First-principles data

Ca2BiVO6 (Cmc21); r²SCAN, harmonic; ω_upper/ω_lower of the lowest phonon gap (r2SCAN, 1 if none): 1.03; ZPVE (r²SCAN): 63.0 meV atom⁻¹; r2SCAN vibrational entropy at 298 K: 221 J/(mol K)
NaCl-type InP; DFT (r2SCAN); vibrational contribution to the entropy at 50 K: 9.4 J/(mol K); vibrational contribution to the entropy at 100 K: 28.0 J/(mol K); vibrational contribution to the entropy at 200 K: 56.2 J/(mol K); vibrational contribution to the entropy at 298 K: 74.8 J/(mol K); vibrational contribution to the entropy at 600 K: 108.8 J/(mol K); vibrational contribution to the entropy at 1000 K: 134.2 J/(mol K) [expt.: InP (F-43m): standard entropy = 59.8 J/(mol K) (298 K)]
LaYScAlO6 (No. 77); a learned potential, harmonic, on a structure that the potential relaxed and DFT didn't; ω_upper/ω_lower of the lowest phonon gap (MLIP, 1 if none): 1.04; ZPE (MLIP): 68.2 meV atom⁻¹; vibrational entropy at 298 K from a machine-learning potential: 180 J/(mol K)
intermetallic MoCo5Ga4 (No. 123); DFT (r2SCAN); hull distance: 30 meV atom⁻¹; cohesive energy Ec: 4.20 eV per atom; electronic density of states at the Fermi level N(EF): 0.27 per eV per atom; unrenormalised electronic heat capacity coefficient: 6.3 mJ/(mol K²); crystallographic density Dx: 9.24 g/cc
V2PdCuS4 (P-3m1); PBEsol+DMFT; coefficient of the T-linear term in the electronic heat capacity: 11.624 mJ/(mol K²)
intermetallic Y2MgAg6 (No. 12); DFT (r2SCAN); hull distance: 69 meV atom⁻¹; cohesive energy Ec: 3.22 eV per atom; electronic density of states at the Fermi level N(EF): 0.49 per eV per atom; unrenormalised electronic heat capacity coefficient: 10.35 mJ/(mol K²); crystallographic density Dx: 7.69 g/cc
Heusler ScCo2Sn; DFT (r2SCAN); heat capacity at 50 K and constant volume: 18.8 J/(mol K); heat capacity at 100 K and constant volume: 56.8 J/(mol K); heat capacity at 200 K and constant volume: 85.2 J/(mol K); heat capacity at 298 K and constant volume: 92.8 J/(mol K); heat capacity at 600 K and constant volume: 98.0 J/(mol K); heat capacity at 1000 K and constant volume: 99.2 J/(mol K)
intermetallic FeCo6Pt12 (No. 148); DFT (r2SCAN); hull distance: 43 meV atom⁻¹; cohesive energy Ec: 5.47 eV per atom; electronic density of states at the Fermi level N(EF): 0.79 per eV per atom; unrenormalised electronic heat capacity coefficient: 35.5 mJ/(mol K²); crystallographic density Dx: 17.13 g/cc; energy of formation including the spin-orbit interaction: -0.129 eV per atom